Computed values

La2AsH3 (#164) by r2SCAN -> cell volume V (6 atoms) 101.6 Å³, volume per atom 16.93 Å³
MnFe2Ge (#216) by PBEsol -> cell volume V 177.6 Å³, number of atoms in the cell 16, volume per atom 11.10 Å³
half-Heusler LiZnAs (F-43m) by r2SCAN -> cell volume V (Z = 4) 205.9 Å³
CaCd5P4 (#164) by MS1 -> cell volume V 221.4 Å³, number of formula units Z 1
MgAl2Se4 (#166) by r2SCAN -> cell volume V (hexagonal axes, 21 atoms) 517.9 Å³
PbMgSe2 (#26) by MACE-MPA-0 (machine-learned potential) -> cell volume V 260.6 Å³, number of atoms in the cell 8, volume per atom 32.58 Å³
SnGeSeTe (#160) by r2SCAN -> cell volume V (hexagonal axes) 338.8 Å³, number of atoms in the cell 12, volume per atom 28.24 Å³
CuAl3O5 (#194) by r2SCAN -> cell volume V (18 atoms) 171.7 Å³
ZnS (#186) by PET-MAD-S 1.6+D3(BJ) (machine-learned potential) -> cell volume V (Z = 16) 616.6 Å³
Nb2Pd (I4/mcm) by PET-MAD-S 1.6 (machine-learned potential) -> cell volume V (Z = 4) 210.5 Å³, volume per atom 17.54 Å³
HfPdNiZn (#216) by r2SCAN -> cell volume V (Z = 4) 237.4 Å³
RbAgSe (#129) by r2SCAN -> cell volume V (6 atoms) 169.6 Å³
CuNi7Sn8 (#164) by r2SCAN -> cell volume V (Z = 1) 274.7 Å³, volume per atom 17.17 Å³
Y2CuSi3 (#25) by r2SCAN -> cell volume V 112.2 Å³, number of atoms in the cell 6
Sc2O3 (#164) by CHGNet 0.3.0 (machine-learned potential) -> cell volume V 56.35 Å³, number of formula units Z 1, volume per atom 11.27 Å³
RhPtSb (#62) by r2SCAN+rVV10 -> cell volume V (12 atoms) 203.0 Å³
CuIn (#191) by optB86b-vdW -> cell volume V (Z = 3) 111.7 Å³
rock-salt SnAs (#225) by r2SCAN+rVV10 -> cell volume V 187.6 Å³, number of atoms in the cell 8
BaMo3Te3 (#176) by r2SCAN -> cell volume V 371.3 Å³, number of atoms in the cell 14
ordered Na0.2Li0.8I (#156) by r2SCAN+rVV10 -> cell volume V (10 atoms) 291.8 Å³, volume per atom 29.18 Å³
Sr2Zn2SnN4 (#166) by r2SCAN -> cell volume V (hexagonal axes, 27 atoms) 374.2 Å³
ZrP2O6S (#122) by r2SCAN+rVV10 -> cell volume V 640.4 Å³, number of formula units Z 4, volume per atom 16.01 Å³
CaHf2W2S6 (#123) by PBEsol -> cell volume V (Z = 1) 208.8 Å³
Li6CdCl8 (#225) by SevenNet-0+D3(BJ) (machine-learned potential) -> cell volume V 1063 Å³, number of formula units Z 4
Mg4CdSe5 (#160) by PBEsol+D4 -> cell volume V (hexagonal axes) 782.8 Å³, number of formula units Z 3
Cs2AgInAs2 (#51) by r2SCAN+rVV10 -> cell volume V 407.2 Å³, number of atoms in the cell 12, volume per atom 33.93 Å³
SrLa3Pd4As4 (#12) by r2SCAN -> cell volume V (24 atoms) 544.8 Å³, volume per atom 22.70 Å³
NH4Zn4(NH3)(PO4)3 (#2) by r2SCAN -> cell volume V 619.9 Å³, number of formula units Z 2
Ba2YCu3O7 (Pmmm) by r2SCAN -> cell volume V 172.0 Å³, number of formula units Z 1
AgSbO3 (#12) by r2SCAN -> cell volume V (Z = 4) 282.6 Å³
AgAuAl2S4 (#82) by r2SCAN -> cell volume V (16 atoms) 336.2 Å³
Au2ZnGa3 (P4/nmm) by r2SCAN -> cell volume V (12 atoms) 224.3 Å³